First-principles data

crystal & space group & method & remark & result \\
\hline
Tl2Hg3Se4 & C2/c & r2SCAN+rVV10 & - & magnetic moment 0.00 μB/formula unit \\
thallium yttrium protactinium sulfide (Tl$_3$Y$_2$PaS$_6$) & C2/m & r2SCAN+rVV10 & - & total spin moment 1.43 μB/formula unit \\
lithium nickel fluoride (Li$_2$Ni$_3$F$_8$) & C2/m & r²SCAN & the magnetic order is undecided & total spin moment 6.00 μB/formula unit \\
U-Os-Ni-Al compound U$_3$Os$_2$NiAl$_3$ & P-62m & vdW-DF-cx+SOC & another spin order may be lower & total spin moment 3.32 μB/formula unit \\
Mg4CuO5 & I4/mmm & r²SCAN & - & total magnetic moment per formula unit 1.0 μ_B \\
monoclinic SnFeBa₂O₆ & Cm, #8 & r²SCAN & - & magnetic moment 0.00 μB per formula unit \\
Rb2KAs2 & C2/c & r2SCAN+rVV10 & - & magnetic moment per formula unit 1.0 μB \\
dysprosium osmium oxide (Dy$_5$Os$_2$O$_{12}$) & C2/m & r²SCAN & 4f moments left out & magnetic moment per formula unit 0.00 μB \\
LaAg3SnO5 & P21/c & r2SCAN+rVV10 & - & magnetic moment 0.00 μB per formula unit \\
erniggliite (Tl$_2$SnAs$_2$S$_6$) & - & r2SCAN+rVV10 & - & net moment per formula unit 0.00 μB \\
ZrNb2C3 & Immm & r²SCAN & - & total magnetic moment 0.00 μB per formula unit \\
HfTaNb$_2$C$_2$N$_2$ & I4/mmm & r²SCAN & - & magnetic moment 0.00 μB per formula unit \\
Hf-Ni-Ga compound Hf$_6$NiGa$_2$ & P-62m & r²SCAN & - & net moment per formula unit 0.00 μB \\
cesium gold manganese telluride (CsAuMnTe$_2$) & Cmme & LMBJ & not the ground state & total spin moment per formula unit 5.0 μB \\
Sr2Ni(BO3)2 & C2/m & r2SCAN+U & - & total spin moment 0.00 μB/formula unit \\
lanthanum ruthenium rhodium boride (LaRu$_2$RhB$_2$) & Pmma & r²SCAN & - & net moment 0.00 μB/formula unit \\
Yb2GeSe4 & P21/m & r2SCAN+rVV10 & - & total magnetic moment per formula unit 0.06 μB \\
lithium chromium fluoride (Li$_3$CrF$_6$) & P-4n2 & r2SCAN+U & the magnetic order is undecided & total magnetic moment 3.0 μB/formula unit \\
Ca$_2$CuZn$_2$AsP$_2$ & P6$_3$mc & r²SCAN & - & total magnetic moment per formula unit 0.00 μB \\
potassium barium antimonide (KBaSb) & P6$_3$/mmc & PBE & - & magnetic moment 0.00 μB/formula unit \\
Yb-Ga compound YbGa & Pm-3m & PBE & - & net moment per formula unit 0.00 μB \\
palladium uranium selenide (PdUSe$_3$) & Pnma & r²SCAN & - & magnetic moment 2.0 μB/formula unit \\
silver zirconium fluoride (Ag$_3$ZrF$_{10}$) & P-3m1 & r²SCAN & - & magnetic moment 0.00 μB per formula unit \\
Ti-Fe-Al compound Ti$_5$Fe$_4$Al & P4/mmm & r²SCAN & - & magnetic moment 1.84 μB per formula unit \\